[r2SCAN+U] V₄LiO₁₀ in Pmn2₁: volume of the unit cell (30 atoms) = 366.9 Å³
[r2SCAN] FeMnCsSb₂ in Cmmm: conventional cell volume = 1214 Å³, number of formula units Z = 8, volume per atom = 30.34 Å³